When Hf2AlN MAX phase is calculated with r²SCAN, the unit cell volume (Z = 2) is 125.0 Å³.
We ran SCAN+rVV10 on MoFe3 (I4/mmm) (remark: doubtful: it relaxed to a cell whose proportions differ from the given one's by over 8%) and found that its cell volume is 99.02 Å³ and its number of formula units Z is 2.
We ran PBE+D3 on HgGeO3 (R32) and found that its cell volume V (hexagonal axes, Z = 6) is 368.3 Å³.
When K2Fe2V4O13 (#12) is calculated with PBE+U, the unit cell volume is 543.9 Å³, the number of formula units Z is 2 and the volume per atom is 12.95 Å³.
When SnGeO4 (I-4m2) is calculated with SG4, the unit-cell volume is 145.9 Å³ and the number of atoms in the cell is 12.
When NbSiC2 (P3m1) is calculated with PET-OMat-S (machine-learned potential), the unit cell volume (Z = 1) is 49.91 Å³.
We ran GGA-PBEsol on Mg4Co (Ibam) and found that its unit cell volume is 385.8 Å³ and its number of atoms in the cell is 20.
We ran r²SCAN+rVV10 on InGeI2Br (#8) and found that its unit cell volume (Z = 4) is 696.3 Å³.